Computed values

| compound | theory | remark | result |
|---|---|---|---|
| amorphous SiO2/largely crystalline HfO2 with an oxide layer of Cs | r2SCAN meta-GGA | a learned potential made the glass | added thickness 3.969 Å; energy per cation from its crystalline oxide -1.587 eV |
| amorphous SiO₂/largely crystalline HfO₂ with an oxide layer of V (dose 10.9×10¹⁴ cations/cm²) | r2SCAN meta-GGA | a learned potential made the glass; this method failed its lab check | added thickness 5.461 Å |